First-principles data

## ordered Zn0.2Cd0.8S0.6Te0.4 (space group P1)
PBEsol+D3(BJ) results
remark: doubtful: it includes the strain energy of another functional's geometry
energy of mixing from Zn5S3Te2 and Cd5S3Te2 in the C2 structure: 1.856 meV/atom